SevenNet-0 (machine-learned potential) run on PdCo8 (No. 139), +3% biaxial strain in the (001) plane finished: lowest optical phonon at the zone centre (negative if imaginary) = 89.47 cm⁻¹
DFT-r2SCAN run on orthorhombic Eu2TiO5 finished: elastic constant (C11) = 195 GPa, elastic constant (C12) = 87.7 GPa, elastic constant (C13) = 99.1 GPa, elastic constant (C22) = 243 GPa, elastic constant (C23) = 114 GPa, elastic constant (C33) = 195 GPa
DFT-HSE06 run on HfVSn (No. 139) finished: volume = 19.0 Å³ per atom
DFT-r2SCAN run on Sr2RhSn (No. 38) finished: volume = 31.1 Å³ per atom
DFT-HSE06 run on Sr2Cu3Ge (No. 166) finished: density of states within about 0.2 eV of the Fermi level = 0.391 states/eV per atom
PET-MAD, harmonic, on a structure that the potential relaxed and DFT didn't run on MnAlSi2 (No. 63) finished: lowest optical phonon at Γ (negative if imaginary) by a learned potential = 193 cm⁻¹, highest phonon at Γ without the LO shift by a learned potential = 417 cm⁻¹, lowest phonon among the waves that double the cell (negative if imaginary) by a learned potential = 109 cm⁻¹, most imaginary phonon (negative, or 0 if there is none) by a learned potential = 0 cm⁻¹, top of the phonon spectrum by a learned potential = 449 cm⁻¹, mean phonon frequency by a learned potential = 297 cm⁻¹
DFT-r2SCAN run on KPu2O7 (No. 65) finished: states at Fermi level with spin-orbit coupling = 0.26 per eV per atom
perturbation theory (r²SCAN) run on Cd5OS4 (No. 119) finished: electronic permittivity, as AMSET was given it = 5.7